HSE06 run on F-43m CuI(110) on I-42d CdSnAs2(110) (remark: not checked against measurements) finished: valence offset (film less substrate) = -0.14 eV, conduction offset (film less substrate) = 2.21 eV